Calculations on Ni3Si4 (nickel silicide) in C2/m, monoclinic with PET-OMat-S (machine-learned potential) yield a unit cell volume (14 atoms) of 178.7 Å³. With revPBE, we obtain for γ-CuTi-type AgTi a unit cell volume of 70.28 Å³ and a number of formula units Z of 2.